DFT results

monoclinic Zr6Al2PN [C2/m, no. 12] by DFT (r2SCAN) → cell volume V 380.9 Å³, number of atoms in the cell 20
BaZrGe2O7 [Imma] by SevenNet-l3i5+D3(BJ) (machine-learned potential) → cell volume V 526.9 Å³, number of atoms in the cell 44
tetragonal Na2Zn2AsP [P4mm, no. 99] by r²SCANh → cell volume V (6 atoms) 116.3 Å³
orthorhombic CdBeSe2 [Pna21, no. 33] by r²SCAN+rVV10 → cell volume V 351.2 Å³, number of atoms in the cell 16, volume per atom 21.95 Å³
RuSn2 [I4/mcm] by r²SCAN-L → cell volume V 238.8 Å³, number of formula units Z 4
orthorhombic CoNi2TiAl4 [Pmmm, no. 47] by DFT (PBEsol) → cell volume V 102.1 Å³, number of atoms in the cell 8, volume per atom 12.76 Å³
tetragonal Mn8Ge [I4/mmm, no. 139] by BEEF-vdW → cell volume V 200.9 Å³, number of atoms in the cell 18
tetragonal LuBa2Cu3O6 [P4/mmm, no. 123] by r²SCAN+D4 → cell volume V (Z = 1) 172.8 Å³
rhombohedral Sn7Si [R3m, no. 160] by GFN1-xTB (tight binding) → cell volume V (hexagonal axes) 780.9 Å³, number of formula units Z 3
rhombohedral InAlN2 [R-3m, no. 166] by DFT-LDA → cell volume V (hexagonal axes, 12 atoms) 122.4 Å³
monoclinic K2YUTe4 [P2/m, no. 10] by r²SCAN+rVV10 → cell volume V 288.3 Å³, number of atoms in the cell 8
V3FeRu2 [P4/mmm] by DFT (r2SCAN) → cell volume V 78.06 Å³, number of atoms in the cell 6, volume per atom 13.01 Å³